Simulation summary

Task: estimate the r2SCAN result for NbPd₉Sb₂ in P4/mmm.
Answer: average net Bader charge per Nb atom 1.54 e, average net Bader charge per Pd atom -0.28 e and average net Bader charge per Sb atom 0.51 e

Q: What does r²SCAN+rVV10 give for C₁₂H₁₈N₂O₃S in P-1?
A: The average net Bader charge per C atom is 0.13 e, the average net Bader charge per H atom is 0.12 e, the average net Bader charge per O atom is -1.36 e, the average net Bader charge per N atom is -1.39 e and the average net Bader charge per S atom is 3.20 e.

Task: estimate the r²SCAN+rVV10 result for Li₃Cr₂PaTe₆ in C2/m.
Answer: average net Bader charge per Li atom 0.90 e, average net Bader charge per Cr atom 0.98 e, average net Bader charge per Pa atom 1.89 e and average net Bader charge per Te atom -1.09 e

Q: What does r²SCAN+U+rVV10 give for ZnCoI₄ in I4₁/a?
A: The average net Bader charge per Zn atom is 0.81 e, the average net Bader charge per Co atom is 0.89 e and the average net Bader charge per I atom is -0.43 e.

Q: What does r2SCAN give for SrCa₂Ga₃ in Cmmm?
A: The average net Bader charge per Sr atom is 1.24 e, the average net Bader charge per Ca atom is 1.31 e and the average net Bader charge per Ga atom is -1.29 e.

Q: What does r²SCAN+rVV10 give for Ba₃VBS₇ in Pnma?
A: The average net Bader charge per Ba atom is 1.52 e, the average net Bader charge per V atom is 1.59 e, the average net Bader charge per B atom is 1.74 e and the average net Bader charge per S atom is -1.13 e.

Q: What does r2SCAN give for PtGaAl in F-43m?
A: The average net Bader charge per Pt atom is -2.58 e, the average net Bader charge per Ga atom is 0.58 e and the average net Bader charge per Al atom is 2.00 e.

Task: estimate the r2SCAN result for VNiSb₂ in Pnma.
Answer: average net Bader charge per V atom 0.94 e, average net Bader charge per Ni atom -0.31 e and average net Bader charge per Sb atom -0.31 e

Task: estimate the r2SCAN result for Fe2Rh5Ir5 in P-1.
Answer: average net Bader charge per Fe atom 0.81 e, average net Bader charge per Rh atom -0.06 e and average net Bader charge per Ir atom -0.26 e

Q: What does r2SCAN give for LaYAgGa in F-43m?
A: The average net Bader charge per La atom is 1.30 e, the average net Bader charge per Y atom is 1.56 e, the average net Bader charge per Ag atom is -1.24 e and the average net Bader charge per Ga atom is -1.61 e.

Q: What does r2SCAN give for Hf₂NbCu in P4/mmm?
A: The average net Bader charge per Hf atom is 0.89 e, the average net Bader charge per Nb atom is -0.59 e and the average net Bader charge per Cu atom is -1.20 e.

Q: What does r2SCAN give for UPd₂Al₃ in P6/mmm?
A: The average net Bader charge per U atom is 1.51 e, the average net Bader charge per Pd atom is -2.24 e and the average net Bader charge per Al atom is 0.99 e.

Task: estimate the r2SCAN result for MgTiNiIr in F-43m.
Answer: average net Bader charge per Mg atom 1.60 e, average net Bader charge per Ti atom 1.50 e, average net Bader charge per Ni atom -0.78 e and average net Bader charge per Ir atom -2.31 e

Q: What does r²SCAN+rVV10 give for Rb₃Ac₂PuTe₆ in C2/m?
A: The average net Bader charge per Rb atom is 0.78 e, the average net Bader charge per Ac atom is 1.92 e, the average net Bader charge per Pu atom is 1.65 e and the average net Bader charge per Te atom is -1.31 e.

Q: What does r²SCAN+rVV10 give for Na₂Cu₂TiTe₄ in C2/m?
A: The average net Bader charge per Na atom is 0.86 e, the average net Bader charge per Cu atom is 0.17 e, the average net Bader charge per Ti atom is 1.53 e and the average net Bader charge per Te atom is -0.90 e.

Q: What does r2SCAN give for RaYbF5 in C2/c?
A: The average net Bader charge per Ra atom is 1.78 e, the average net Bader charge per Yb atom is 2.35 e and the average net Bader charge per F atom is -0.83 e.

Q: What does r2SCAN give for 4H-ZnSe?
A: The average net Bader charge per Zn atom is 0.84 e and the average net Bader charge per Se atom is -0.84 e.

Task: estimate the r2SCAN result for ZrTa₂Pd₉ in I4/mmm.
Answer: average net Bader charge per Zr atom 1.79 e, average net Bader charge per Ta atom 1.60 e and average net Bader charge per Pd atom -0.55 e

Q: What does r2SCAN give for TlAg₂AuF₈ in P-1?
A: The average net Bader charge per Tl atom is 1.92 e, the average net Bader charge per Ag atom is 0.88 e, the average net Bader charge per Au atom is 1.47 e and the average net Bader charge per F atom is -0.64 e.

Q: What does r²SCAN+rVV10 give for K2Na3TlCl6 in C2/m?
A: The average net Bader charge per K atom is 0.84 e, the average net Bader charge per Na atom is 0.88 e, the average net Bader charge per Tl atom is 0.70 e and the average net Bader charge per Cl atom is -0.84 e.

Task: estimate the r2SCAN result for In2HfTeO8 in Cmmm.
Answer: average net Bader charge per In atom 2.04 e, average net Bader charge per Hf atom 2.77 e, average net Bader charge per Te atom 3.46 e and average net Bader charge per O atom -1.29 e

Task: estimate the r2SCAN result for Ca₃Rh₂Zn in R-3c.
Answer: average net Bader charge per Ca atom 1.31 e, average net Bader charge per Rh atom -1.65 e and average net Bader charge per Zn atom -0.63 e

Q: What does r²SCAN+rVV10 give for Mg(IO₃)₂·4H₂O in P2₁/c?
A: The average net Bader charge per Mg atom is 1.78 e, the average net Bader charge per H atom is 0.64 e, the average net Bader charge per I atom is 2.69 e and the average net Bader charge per O atom is -1.23 e.

Task: estimate the r2SCAN result for Mg₆InGa₆ in Immm.
Answer: average net Bader charge per Mg atom 1.39 e, average net Bader charge per In atom -0.42 e and average net Bader charge per Ga atom -1.28 e